First-principles data

DFT-HSE06 run on Tl2TeCl2Br4 (C2/m) finished: unit cell volume = 618.6 Å³, number of formula units Z = 2
DFT-r2SCAN run on Cs4Na4PoTe3 (I4mm) finished: volume of the conventional unit cell (Z = 2) = 992.0 Å³
revTPSS run on ZrSiO4 (I41/amd) finished: unit cell volume (24 atoms) = 265.4 Å³
optB88-vdW run on CuPt-ordered InGaP2 (R3m) finished: unit-cell volume (hexagonal axes, 12 atoms) = 289.9 Å³
DFT-r2SCAN run on LiGdHfO4 (Pnma) finished: cell volume = 337.4 Å³, number of formula units Z = 4
DFT (LDA) run on BaPtSn (P-6m2) finished: unit-cell volume = 83.51 Å³, number of atoms in the cell = 3
DFT-r2SCAN run on ErScO2 (R-3m) finished: unit cell volume (hexagonal axes) = 198.8 Å³, number of formula units Z = 3
DFT-r2SCAN run on YHg2 (P6/mmm) finished: unit-cell volume = 71.52 Å³, number of atoms in the cell = 3, volume per atom = 23.84 Å³
MACE-MPA-0 (machine-learned potential) run on InGa3Al2P6 (Cm) finished: cell volume V = 523.1 Å³, number of formula units Z = 2
r²SCAN+D4 run on Rb2K2OBr2 (I4/mmm) finished: volume of the conventional unit cell (14 atoms) = 458.9 Å³
r²SCAN+rVV10 run on MnSc2Se4 (C2/m) finished: unit-cell volume = 317.8 Å³, number of atoms in the cell = 14, volume per atom = 22.70 Å³
DFT-r2SCAN run on ZrAg4 (Pnma) finished: unit-cell volume = 360.0 Å³, number of formula units Z = 4, volume per atom = 18.00 Å³
DFT-PBEsol run on copper monoxide (P4_2/mnm) finished: volume of the conventional unit cell = 92.85 Å³, number of atoms in the cell = 8, volume per atom = 11.61 Å³
SevenNet-0 (machine-learned potential) run on Mn3Al (P6_3/mmc) (remark: not the ground state) finished: unit cell volume = 95.04 Å³, number of formula units Z = 2
DFT-PBEsol run on paramontroseite vanadium(IV) oxide (Pnma) finished: unit-cell volume = 125.0 Å³, number of formula units Z = 4
DFT-r2SCAN run on VB3 (R-3m) finished: volume of the conventional unit cell (hexagonal axes) = 186.1 Å³, number of atoms in the cell = 24
HSE12s run on BeZnCuGaS4 (I-4) finished: unit cell volume = 285.8 Å³, number of formula units Z = 2
DFT-HSE06 run on sodium pentazolate (Pmn2_1) finished: unit cell volume (12 atoms) = 175.7 Å³
DFT-PBE run on BaCuF4 (R-3) finished: volume of the unit cell (hexagonal axes) = 958.0 Å³, number of atoms in the cell = 54, volume per atom = 17.74 Å³
r²SCAN+U run on Sr2Mn(OH)6 (P21/c) finished: unit cell volume (30 atoms) = 296.4 Å³
DFT-PBEsol run on TiGaBr6 (R-3) finished: conventional cell volume (hexagonal axes) = 622.8 Å³, number of atoms in the cell = 24
DFT-r2SCAN run on Sn2CS (P6_3/mmc) finished: unit cell volume = 144.7 Å³, number of atoms in the cell = 8
DFT-r2SCAN run on Cr2NiIr2 (C2/m) finished: volume of the conventional unit cell = 129.6 Å³, number of formula units Z = 2
DFT-PBEsol run on ZrSi2N4 (Imma) finished: unit-cell volume = 282.6 Å³, number of atoms in the cell = 28